With PBE0, we obtain for Na₂CaP₄O₁₂ [#125] an electronic part of the relative permittivity (εel) of 2.42, a frequency of the lowest Γ-point optical mode of 54 cm⁻¹ and a highest Γ-point phonon frequency including LO–TO splitting of 1370 cm⁻¹.
With PBEsol, we obtain for ScHf₆N₈ [#225] a phonon-limited resistivity along the most conductive direction at 300 K of 14.24 μΩ·cm, a ratio of the largest to the smallest principal resistivity of 1.00, a ρph(77 K) from Ziman's resistivity formula of 1.38 μΩ·cm, a relative temperature coefficient of the electron-phonon resistivity, d(ln ρ)/dT, at 300 K of 0.458 % per K, a Drude relaxation time at 300 K of 11.4 fs and a plasma frequency (PBEsol) of 5.49 eV.
With r2SCAN+rVV10 shifted to the HSE06 gap, we obtain for Ba2PaScAs4 [P2/m] a zero-frequency electronic refractive index of 3.67, an electronic part of the relative permittivity (εel) of 13.4, a RI at 589 nm of 3.79, a static electronic birefringence of 0.194, a Δn(589 nm) of 0.863 and a threshold energy for direct absorption of 1 per micrometer of 0.67 eV.
With r2SCAN, we obtain for Sc₂Ru₅B₄ [#55] a cell volume per atom of 11.5 Å^3/atom.
Calculations on Sc₂FeSn₄Ge₂ [#139] with HISS (remark: doubtful) yield a DOS within ~0.2 eV of EF of 0.113 states/eV per atom.
Calculations on CuAuIn2Se4 [I-42m] with r2SCAN + SOC (remark: The undoped crystal's own electrons and holes change the coefficient by 10 μV/K or more up to 10¹⁹ per cm³ at 300 K, up to 10²⁰ at 600 K and up to 10²⁰ at 900 K, and the second set's often at heavier doping and lower temperature too. Those values, of which some even have their sign reversed, hang on the gap, and on giving electrons and holes the same relaxation time. r2SCAN usually makes a gap too narrow. HSE06 gives these bands a gap of 0.22 eV) yield an intrinsic Seebeck coefficient along the a axis at 300 K of -37 μV K⁻¹, an intrinsic Seebeck coefficient along the a axis at 600 K of -23 μV K⁻¹, an intrinsic Seebeck coefficient along the a axis at 900 K of -18 μV K⁻¹, an intrinsic Seebeck coefficient along the c axis at 300 K of -52 μV K⁻¹, an intrinsic Seebeck coefficient along the c axis at 600 K of -41 μV K⁻¹ and an intrinsic Seebeck coefficient along the c axis at 900 K of -42 μV K⁻¹.
Calculations on a 2D sheet of YI₃ with r2SCAN yield an IP of 6.04 eV.
With r2SCAN+U, we obtain for K₃Mo(PO₄)₂ [#164] a shortest P–O bond length of 1.50 Å, a shortest Mo–O bond length of 2.12 Å and a shortest K–O bond length of 2.55 Å.
With r2SCAN+rVV10 with HSE06 band edges, we obtain for the RuAl₂(001) [Fddd]/SrZn₂P₂(0001) [P3̄m1] heterojunction a VBM of RuAl₂ relative to SrZn₂P₂ of 1.02 eV and a CBM of RuAl₂ relative to SrZn₂P₂ of 0.164 eV.
With r2SCAN + SOC, we obtain for holes in PrP₅ [#11] (remark: The undoped crystal's own electrons and holes change the coefficient by 10 μV/K or more up to 10¹⁸ per cm³ at 300 K, up to 10²⁰ at 600 K and up to 10²⁰ at 900 K, and the second set's often at heavier doping and lower temperature too. Those values, of which some even have their sign reversed, hang on the gap, and on giving electrons and holes the same relaxation time. r2SCAN usually makes a gap too narrow. In the DFT code and without spin-orbit coupling, HSE06 gives these bands a gap of 0.53 eV) a Seebeck coefficient at 900 K and a carrier concentration of 1e+18 cm⁻³ of -47 μV K⁻¹, a Seebeck coefficient at 900 K and a carrier concentration of 1e+19 cm⁻³ of -17 μV K⁻¹, a Seebeck coefficient at 900 K and a carrier concentration of 1e+20 cm⁻³ of 173 μV K⁻¹ and a Seebeck coefficient at 900 K and a carrier concentration of 1e+21 cm⁻³ of 112 μV K⁻¹.
With r2SCAN+rVV10, we obtain for TlCdNpCl6 [P-31c] a net magnetic moment μ of 0.44 μB/atom.
Calculations on beta-MgCl2 [P-3m1] (at 300 K) with r2SCAN+rVV10 yield a third- to second-order force ratio F3/F2 in percent at classical thermal displacements of 20, a four-phonon share of heat-carrying phonon scattering in per cent of 8 and a 100 × κC/(κP + κC) of 1.
With r2SCAN, we obtain for the (100) surface plane of Y₂PdSi₃ [#69] (outermost layer PdSi₃, subsurface 2 Y) a work function φ of 5.10 eV.
Calculations on Al_{Sn} in Ti₃Sn [#221] (sublattice concentration 1/8) with rev-vdW-DF2 (remark: doubtful: it includes the strain energy of another functional's geometry) yield a substitution energy of -0.24 eV.
With r2SCAN + SOC, we obtain for electrons in K2Pb2Ge2O7 [P-3] a max. power factor/τ (Seebeck magnitude ≥ 100 μV/K, T = 600 K) of 21 ×10¹⁰ W/(m K² s).
With r2SCAN, we obtain for CeYSeS [#160] an electric field gradient Vzz at Y of 0.19 ×10²¹ V/m², a ηQ(Y) of 0.75, an electric field gradient Vzz at Se of 0.79 ×10²¹ V/m², a ηQ(Se) of 0.18, an electric field gradient Vzz at S of -0.26 ×10²¹ V/m² and a ηQ(S) of 0.04.
With r2SCAN, we obtain for ScAu₄Al₃ [#166] a shear elastic modulus of 20.6 GPa, a Young's modulus of elasticity of 58.4 GPa, a Poisson coefficient of 0.42, a D_calc of 11.1 g/cc, a bulk modulus under hydrostatic loading of 109 GPa and a universal anisotropy index A^U of 6.5.
With r2SCAN, we obtain for MoTi on amorphous Al2O3 (remark: a learned potential made the glass) an electrode work function (WF) after interface cleavage of 3.683 eV and a work per unit area to separate the interface without relaxation of 2.922 J/m².
Calculations on CaFeBN [#129] with r2SCAN yield a modulus of the nitrogen nuclear quadrupole coupling e²Qq/h of 1.41 MHz and a highest ν_NQR(N) of 1.06 MHz.
Calculations on NaAlVO₄ [#82] with MACE-MPA-0 (machine-learned potential) yield a cell volume per atom of 15.5 Å^3/atom.
Calculations on Rh(111) on LaGaO3(120) (orthorhombic perovskite structure) with r2SCAN+rVV10 with HSE06 band edges yield an electron injection barrier of 2.77 eV.
With r2SCAN + SOC, we obtain for MgBr₂ [#164] a valence-band spin-splitting energy of 0.00 meV, an α (VB spin splitting) of 0.00 eV Å, a spin splitting ΔCB of 0.00 meV and a conduction-band spin-splitting coefficient α of 0.00 eV Å.
With r2SCAN, we obtain for Y4ZnS3 [I4/mmm] a bulk modulus B of 84 GPa.
Calculations on Os(0001) [P6₃/mmc] deposited on Bi₂Se₃(0001) [R3̄m] with r2SCAN+rVV10 (remark: this method failed a lab check: work of separation) yield a W_sep of 1.32 J/m².